Calculated properties

r2SCAN gives Ni7GaSb2 (I4/mmm) a unscreened plasma energy of free electrons of 3.88 eV, a least unscreened plasma energy over polarisations of 3.71 eV, a lowest plasmon of 17.03 eV, a plasmonic quality −ε1/ε2 at 633 nm of 0.67, a sunlight absorbed by an opaque piece of 34 % and a daylight through a 10 nm film of 28 %.